DFT-HSE06 predicts that Ba2As2O7 (space group Pnma) has an atomic volume of 18.1 A^3/atom.